DFT results

r²SCAN+U and HSE06 gives MnCr<sub>2</sub>SnO<sub>6</sub> (space group R3) an electronic permittivity of 4.67, an ionic permittivity of 7.06, a refractive index of 2.16, a birefringence of 0.023, a reflectance below the gap of 0.135 and an electronic polarisability of 14.1 Å³ per formula unit. DFT (r2SCAN) predicts that Au<sub>2</sub>O<sub>3</sub> (space group Fdd2) has an electronic permittivity of 7.95, an ionic permittivity of 1.19, a refractive index of 2.82, a birefringence of 0.720, a reflectance below the gap of 0.227 and an electronic polarisability of 11.0 Å³ per formula unit. r²SCAN+U and HSE06 gives LaCr<sub>3</sub>(BO<sub>3</sub>)<sub>4</sub> (space group R32) an electronic permittivity of 3.74, an ionic permittivity of 9.67, a refractive index of 1.93, a birefringence of 0.094, a reflectance below the gap of 0.101 and an electronic polarisability of 22.8 Å³ per formula unit. DFT (r2SCAN) predicts that claudetite (As<sub>2</sub>O<sub>3</sub>) has an electronic permittivity of 3.75. hybrid DFT (HSE06) gives NaYSe<sub>2</sub> (space group R-3m) an electronic permittivity of 5.29, a refractive index of 2.30, a birefringence of 0.256, a reflectance below the gap of 0.155 and an electronic polarisability of 14.1 Å³ per formula unit. DFT (r2SCAN) predicts that La2Cu2O2SeS (space group P4mm) has an electronic permittivity of 6.89, an ionic permittivity of 13.6, a refractive index of 2.63, a birefringence of 0.203, a reflectance below the gap of 0.201 and an electronic polarisability of 22.2 Å³ per formula unit. r²SCAN and r²SCAN+rVV10 gives C<sub>4</sub>H<sub>6</sub>FN<sub>3</sub>Zn (space group I-42d) an electronic permittivity of 2.59, an ionic permittivity of 1.59, a refractive index of 1.61, a birefringence of 0.012, a reflectance below the gap of 0.055 and an electronic polarisability of 11.8 Å³ per formula unit. DFT (r2SCAN) gives Li<sub>2</sub>Mg<sub>2</sub>Si<sub>4</sub>O<sub>11</sub> (space group P-1) an electronic permittivity of 2.60, an ionic permittivity of 5.95, a refractive index of 1.61, a birefringence of 0.016, a reflectance below the gap of 0.055 and an electronic polarisability of 16.9 Å³ per formula unit. r²SCAN and r²SCAN+rVV10 predicts that Ca<sub>3</sub>SbP (space group Pnma) has an electronic permittivity of 7.70, an ionic permittivity of 11.3, a refractive index of 2.77, a birefringence of 0.062, a reflectance below the gap of 0.221 and an electronic polarisability of 25.0 Å³ per formula unit. r²SCAN and r²SCAN+rVV10 predicts that AgIn3P2Se2 (space group P-4m2) has an electronic permittivity of 9.09, an ionic permittivity of 2.87, a refractive index of 3.02, a birefringence of 0.040, a reflectance below the gap of 0.252 and an electronic polarisability of 37.0 Å³ per formula unit. hybrid DFT (HSE06) gives MnPO3F·2H2O (space group P-1) an electronic permittivity of 2.46, a refractive index of 1.57, a birefringence of 0.062, a reflectance below the gap of 0.049 and an electronic polarisability of 8.65 Å³ per formula unit. DFT (r2SCAN) gives Ba2CuO2F (space group R-3m) an electronic permittivity of 3.49, an ionic permittivity of 7.81, a refractive index of 1.87, a birefringence of 0.136, a reflectance below the gap of 0.092 and an electronic polarisability of 14.0 Å³ per formula unit.